GGA-PBEsol gives tetragonal CdPt5Sb (P4/mmm) an average volume per atom of 17.1 A^3/atom.